## Li3VO4·8H2O in P1
r2SCAN+rVV10 results
hole mass 4° off the c-axis: 12 mₑ
hole effective mass at 5° from the normal to the ac plane: 35 mₑ